GeSb2Te4 (GST-124) (R3m), [1-100]–[0001] shear strain: +2.25% / r2SCAN+rVV10 / lowest zone-center optical phonon frequency (negative if imaginary) 34.97 1/cm
YScO2S (P4mm) / DFT-r2SCAN / high-frequency dielectric constant 4.56 / lattice contribution to the static dielectric constant 8.68 / index of refraction 2.13 / Δn 0.018 / reflectivity below the band gap 0.131 / electronic dipole polarizability 11.0 Å³ per formula unit